Simulation summary

With PBE+D3(BJ), we obtain for HfSSe (R3m) a volume of the unit cell (hexagonal axes) of 205.1 Å³ and a number of formula units Z of 3.
With r²SCAN+D3(BJ), we obtain for Ca3In2O6 (calcium indium oxide) (#139) a volume of the unit cell of 315.0 Å³ and a number of formula units Z of 2.